{"compound": "MgMo2O4", "space_group": "Cm", "method": "r2SCAN+U", "d ln M/d ln V": 0.55, "bulk modulus [GPa]": 118}
{"compound": "Mo4NiTa5", "space_group": "P4/mmm", "method": "r2SCAN", "d ln M/d ln V": 4.20, "bulk modulus [GPa]": 233}
{"compound": "FeNi2V", "space_group": "P4/mmm", "method": "r2SCAN", "d ln M/d ln V": 1.77}
{"compound": "Cu2FeS4Sn", "space_group": "P-42m", "method": "r2SCAN", "d ln M/d ln V": 0.25, "bulk modulus [GPa]": 76.9}
{"compound": "CCoFe2Mg", "space_group": "P4/mmm", "method": "r2SCAN", "d ln M/d ln V": 1.14, "bulk modulus [GPa]": 138}
{"compound": "Cr2Rh3Cu", "space_group": "P4/mmm", "method": "r2SCAN", "d ln M/d ln V": 1.25, "bulk modulus [GPa]": 195}
{"compound": "MgO6Rh3", "space_group": "P2/m", "method": "r2SCAN", "d ln M/d ln V": 1.94, "bulk modulus [GPa]": 210}
{"compound": "AlMn6V5", "space_group": "Immm", "method": "r2SCAN", "d ln M/d ln V": 1.76, "bulk modulus [GPa]": 90.2}
{"compound": "Ca2CrMoO6", "space_group": "P21/c", "method": "r2SCAN+U", "d ln M/d ln V": 0.32, "bulk modulus [GPa]": 183}
{"compound": "Ti2FeCoIr2Al2", "space_group": "P-4m2", "method": "r2SCAN", "d ln M/d ln V": 1.23, "bulk modulus [GPa]": 219}
{"compound": "Fe2Rh5Zn", "space_group": "I4/mmm", "method": "r2SCAN", "d ln M/d ln V": 0.75, "bulk modulus [GPa]": 216}
{"compound": "AgLa5Sn3", "space_group": "P63/mcm", "method": "r2SCAN", "d ln M/d ln V": 0.14, "bulk modulus [GPa]": 51.3}
{"compound": "C4H14CoN2O6P2", "space_group": "C2/c", "method": "r2SCAN+rVV10", "d ln M/d ln V": 0.01, "bulk modulus [GPa]": 21.0}
{"compound": "Au4Ba8Ca", "space_group": "C2/m", "method": "r2SCAN", "d ln M/d ln V": -1.55, "bulk modulus [GPa]": 14.3}
{"compound": "La8FeAg2", "space_group": "C2/m", "method": "r2SCAN", "d ln M/d ln V": 2.18}
{"compound": "CrMnRu", "space_group": "Imma", "method": "r2SCAN", "d ln M/d ln V": 5.24, "bulk modulus [GPa]": 161}
{"compound": "Hf5FeCo4", "space_group": "P4/mmm", "method": "r2SCAN", "d ln M/d ln V": 1.89, "bulk modulus [GPa]": 152}
{"compound": "EuFe2P2", "space_group": "I4/mmm", "method": "r2SCAN", "d ln M/d ln V": 0.65, "bulk modulus [GPa]": 62.0}
{"compound": "Y2ZnGe2", "space_group": "C2/m", "method": "r2SCAN", "d ln M/d ln V": 0.76, "bulk modulus [GPa]": 82.1}
{"compound": "ordered Fe2Ga0.5Al2.5", "space_group": "Pmmm", "method": "r2SCAN", "d ln M/d ln V": 2.57, "bulk modulus [GPa]": 109}
{"compound": "NiPY2", "space_group": "Amm2", "method": "r2SCAN", "d ln M/d ln V": -3.24, "bulk modulus [GPa]": 93.6}
{"compound": "MgPdIr2O6", "space_group": "Cmmm", "method": "r2SCAN", "d ln M/d ln V": 0.22, "bulk modulus [GPa]": 210}
{"compound": "B6Fe2Mg", "space_group": "Immm", "method": "r2SCAN", "d ln M/d ln V": 2.32, "bulk modulus [GPa]": 199}
{"compound": "BCFeY", "space_group": "P4/nmm", "method": "r2SCAN", "d ln M/d ln V": 1.17, "bulk modulus [GPa]": 133}